Calculated properties

Task: estimate the PBEsol+DMFT result for Sc₆Ru₄FeCo (space group P4/mmm).
Answer: linear specific heat coefficient γ 55.78 mJ/(mol K²)